Simulation summary

According to DFT-r2SCAN, GaMoO2 (P21/m, #11) has a density of 6.71 g/cm^3, an energy above the convex hull of competing phases of 180 meV atom⁻¹, an atomization energy per atom of 5.07 eV atom⁻¹ and a D(EF) of 0.25 per eV per atom.

At the r2SCAN+U level, Fe3V(PO4)4 (Pm, #6) shows a magnetization M of 0.00 μ_B/atom.

According to r2SCAN+D3(BJ), a Bi_S center (site 1 of 3) in Ag2CdSiS4 (Pmn21, #31) (1 in every 16 substituted) has a net spin magnetisation per cell of 1 Bohr magnetons and a maximum atom-resolved spin moment of 0.257 Bohr magnetons.

At the r2SCAN+rVV10 level, RbUSe2Cl (P21/m) shows a mean Bader basin volume V_Bader of Rb of 28.2 Å³, a mean Bader basin volume V_Bader of U of 20.8 Å³, a mean Bader basin volume V_Bader of Se of 37.7 Å³ and a mean Bader basin volume V_Bader of Cl of 37.0 Å³.

According to r2SCAN+rVV10, Cs2LiHfSb2 (Ibam, #72) has an energy above hull (E_hull) of 1 meV atom⁻¹, an atomization energy per atom of 3.22 eV atom⁻¹, a density of 5.37 g/cm^3 and a formation enthalpy with spin-orbit coupling of -0.646 eV atom⁻¹.

According to r2SCAN+rVV10, hexagonal CrH has a B0 of 92 GPa. In experiments on it, the bulk modulus is 248 GPa (298 K, DAC XRD compression).

At the DFT-r2SCAN level, LuNi2Al3 (P6/mmm, #191) shows a DOS(EF) of 0.37 per eV per atom.

According to DFT-r2SCAN, Au2Zn2In (P4/mbm, #127) has a volume-specific absorption cross-section σ_abs/V of a small sphere in H₂O (400–700 nm) of 7.9 μm²/μm³ and a volume-specific absorption cross-section σ_abs/V of a small sphere in H₂O (700–1350 nm) of 2.0 μm²/μm³.

At the DFT-r2SCAN level, W3Mo (P4/nmm, #129) (remark: doubtful) shows a DOS within ~0.2 eV of EF of 0.414 states/eV per atom.

At the r2SCAN+rVV10 level, C17H17N3O (P21, #4) shows a closest C–H contact distance of 1.08 angstrom, a minimum N–N interatomic distance of 1.30 angstrom, a closest C–N contact distance of 1.36 angstrom, a minimum C–C interatomic distance of 1.38 angstrom and a closest C–O contact distance of 1.41 angstrom.

At the DFT-r2SCAN level, ScHfRu (Amm2, #38) shows an interband ε2 at 3 eV of 15 and an interband ε2 at 5 eV of 11.

According to r2SCAN+rVV10, Sc2CF2 (R-3m, #166) has an effective mass of electrons of 0.67 m_e.